DFT results

When TlRbLi2Se2 in P4mm, No. 99 is calculated with r²SCAN (remark: doubtful: it includes the strain energy of another functional's geometry), the formation energy is -1.15 eV per atom. We ran r²SCAN on molybdenum iron boride in Immm, No. 71 and found that its Mo 4d PDOS at EF (states/eV/Mo atom) is 0.51, its Fe 3d PDOS at EF (states/eV/Fe atom) is 0.73 and its B 2p PDOS at EF (states/eV/B atom) is 0.074.